When RhSnTe [P21/c] is calculated with r²SCAN + spin-orbit coupling (remark: The undoped crystal's own electrons and holes change the coefficient by 10 μV/K or more up to 10¹⁸ per cm³ at 300 K, up to 10¹⁹ at 600 K and up to 10²⁰ at 900 K, and the second set's often at heavier doping and lower temperature too. Those values hang on the gap, and on giving electrons and holes the same relaxation time. r2SCAN usually makes a gap too narrow. HSE06 gives these bands a gap of 0.49 eV), the Seebeck coefficient along the most conductive principal axis at room temperature without doping is 229 μV K⁻¹, the Seebeck coefficient along the most conductive principal axis at 600 K without doping is 82 μV K⁻¹, the Seebeck coefficient along the most conductive principal axis at 900 K without doping is 57 μV K⁻¹, the zero-doping Seebeck coefficient at room temperature in the second most conductive principal direction is -66 μV K⁻¹, the zero-doping Seebeck coefficient at 600 K in the second most conductive principal direction is 41 μV K⁻¹ and the zero-doping Seebeck coefficient at 900 K in the second most conductive principal direction is 20 μV K⁻¹.
We ran r2SCAN on NaAcNbN3 [C2/c] and found that its zz component of the Nb electric-field-gradient tensor in its principal axis system is 9.71 ×10²¹ V/m², its ηQ(Nb) is 0.83, its Nb quadrupolar coupling constant CQ (absolute value) is 75.1 MHz and its highest pure quadrupole resonance frequency of niobium is 11.8 MHz.
When Al5 N3 O3 [Pmm2, #25] is calculated with r2SCAN, the volume is 11.3 A^3/atom.
We ran r2SCAN on Pt2 Y4 Zn5 [P2/m, #10] and found that its color coordinate L* is 79, its a* is 4, its color parameter b* is 5 and its chroma (C*ab) is 6.